First-principles data

La–VO pair (threefold O site) in HfO2 at Δμ(O) = −4.4 eV; HSE06; depth of the first electron: 2.00 eV; relaxation energy of the first electron: 1.06 eV; binding energy: 1.04 eV